Calculated properties

* C5H3NO5 in C2/c: r2SCAN+rVV10 carbon 2p occupation number per atom 2.4, mean energy of the filled carbon 2p states measured from the valence band edge -4.86 eV, hydrogen 1s occupation number per atom 0.6, mean energy of the filled hydrogen 1s states measured from the valence band edge -6.55 eV, oxygen 2p occupation number per atom 4.4, mean energy of the filled oxygen 2p states measured from the valence band edge -3.90 eV